We ran PBE on trigonal CdZnTe2 (P3m1, trigonal) and found that its unit-cell volume is 131.5 Å³ and its number of formula units Z is 1.
We ran PBEsol on WMoN2 (P-3m1) and found that its unit-cell volume is 39.39 Å³ and its number of formula units Z is 1.
We ran r²SCAN+rVV10 on orthorhombic FrNaHgTe2 (Cmme, orthorhombic) and found that its unit-cell volume is 789.4 Å³ and its number of formula units Z is 4.
We ran HSE06 on cubic Ba4Pt (Pm-3m, cubic) and found that its unit-cell volume is 263.9 Å³, its number of atoms in the cell is 5 and its volume per atom is 52.78 Å³.